{"compound": "orthorhombic In3AgPt2Y2La", "space_group": "Amm2", "method": "DFT (r2SCAN)", "electrons per atom (filled shells, In 5p)": 2.3, "band centre from the Fermi level (filled shells, In 5p) [eV]": -2.46}
{"compound": "orthorhombic InIrRuY2", "space_group": "Imm2", "method": "DFT (r2SCAN)", "electrons per atom (filled shells, In 5s)": 1.2, "band centre from the Fermi level (filled shells, In 5s) [eV]": -6.31, "electrons per atom (filled shells, In 5p)": 2.2, "band centre from the Fermi level (filled shells, In 5p) [eV]": -2.75}
{"compound": "monoclinic CuTeSeCl", "space_group": "P21/c", "method": "r2SCAN+rVV10 shifted to the HSE06 gap", "refractive index at long wavelengths": 2.77, "electronic permittivity": 7.66, "refractive index at 589 nm": 3.47, "birefringence at long wavelengths": 0.302, "birefringence at 589 nm": 0.711, "onset of direct absorption at 1 per μm [eV]": 1.94}
{"compound": "tetragonal Sn4Pd3Sr2Ge", "space_group": "P-4m2", "method": "DFT (r2SCAN)", "energy of formation [eV per atom]": -0.63}
{"compound": "trigonal ordered CuGa0.5Al0.5O2", "space_group": "P-3m1", "system": "T = 300 K", "method": "DFT (r2SCAN)", "lattice thermal conductivity (a) [W/(m K)]": 33, "lattice thermal conductivity (b) [W/(m K)]": 33, "lattice thermal conductivity (c) [W/(m K)]": 52}
{"compound": "triclinic YPSe2S2", "space_group": "P-1", "system": "free holes", "method": "r2SCAN+SOC", "Seebeck coefficient at 600 K (doping 1e+18 per cm³) [μV/K]": 718, "Seebeck coefficient at 600 K (doping 1e+19 per cm³) [μV/K]": 520, "Seebeck coefficient at 600 K (doping 1e+20 per cm³) [μV/K]": 323, "Seebeck coefficient at 600 K (doping 1e+21 per cm³) [μV/K]": 135}
{"compound": "tetragonal ordered Mg0.5Zn0.5Te", "space_group": "I-42d", "system": "V_Zn defect, in the growth limit that most favours this defect", "method": "r2SCAN+rVV10 with HSE06 band edges", "remark": "further charges may be stable", "formation energy with Fermi level in mid gap [eV]": 0.85}
{"compound": "rhombohedral HgS", "space_group": "R3m", "method": "HISS", "mean electron mass [electron masses]": 0.08, "observed": "HgS (zinc blende, F-43m): electron mass = 0.05 m_e"}
{"compound": "monoclinic Al2SiO5", "space_group": "C2/c", "system": "temperature: 300", "method": "hybrid DFT (HSE06)", "lattice thermal conductivity in its best direction at 300 K by the Boltzmann equation in HSE06 [W/(m K)]": 22.06, "mean lattice thermal conductivity with one isotope of each element at 300 K by the Boltzmann equation in HSE06 [W/(m K)]": 19.93, "share of the heat-carrying phonons' scattering that is by four-phonon collisions at 300 K by the Boltzmann equation in HSE06 [%]": 3.2, "free path beyond which half of the heat is carried at 300 K by the Boltzmann equation in HSE06 [nm]": 42.5, "lattice thermal conductivity along a at 300 K by the Boltzmann equation in HSE06 [W/(m K)]": 20.39, "lattice thermal conductivity along b at 300 K by the Boltzmann equation in HSE06 [W/(m K)]": 20.19, "observed": "Al2SiO5 (sillimanite, Pnma): thermal conductivity = 9.09 W/(m K) (polycrystal, 298 K)"}
{"compound": "monoclinic In3Cu3O8", "space_group": "P21/c", "method": "DFT (r2SCAN)", "bulk over shear modulus": 2.62, "longitudinal sound speed [km/s]": 5.83, "transverse sound speed [km/s]": 2.94, "mean sound speed [km/s]": 3.29, "Debye temperature [K]": 427, "minimum lattice thermal conductivity [W/(m K)]": 1.2}
{"compound": "TiWRe2", "space_group": "Fm-3m", "system": "(221) surface", "method": "DFT (PBEsol)", "surface energy [J/m²]": 3.72}
{"compound": "orthorhombic La2LiHO3", "space_group": "Immm", "system": "electron carriers", "method": "r2SCAN+SOC", "Seebeck coefficient at 900 K (doping 1e+18 per cm³) [μV/K]": -651, "Seebeck coefficient at 900 K (doping 1e+19 per cm³) [μV/K]": -453, "Seebeck coefficient at 900 K (doping 1e+20 per cm³) [μV/K]": -257, "Seebeck coefficient at 900 K (doping 1e+21 per cm³) [μV/K]": -79}
{"compound": "rhombohedral Ga2SrP2", "space_group": "R-3m", "method": "hybrid DFT (HSE06)", "calculated least direct gap [eV]": 0.98, "density [g/cm³]": 4.27, "energy above competing phases [meV/atom]": 11}
{"compound": "FeCoB2", "space_group": "Pmn21", "system": "double counting: fixed, bands: pbesol, kelvin: 600", "method": "PBEsol+DMFT at 600 K with a fixed double counting, paramagnetic", "paramagnet's gap by DMFT [eV]": 0.0, "mass enhancement by DMFT": 2.17, "electronic heat capacity coefficient γ by DMFT, per formula unit [mJ/(mol K²)]": 23.2, "paramagnet's largest lasting local moment along one axis by DMFT [μB]": 0.86, "largest instantaneous local moment along one axis by DMFT [μB]": 1.88}
{"compound": "PtAg3", "space_group": "Pm-3m", "system": "(110) surface, ending in PtAg over 2 Ag and, on the other side, ending in 2 Ag over PtAg", "method": "DFT (r2SCAN)", "mean surface energy [J/m²]": 1.31, "mean tensile surface stress averaged over directions [N/m]": 1.2}
{"compound": "tetragonal FeFr2F6", "space_group": "I4/mmm", "method": "r2SCAN+U", "distance to the next valence band of its spin [eV]": 1.25, "distance to the valence top of the other spin [eV]": 1.16}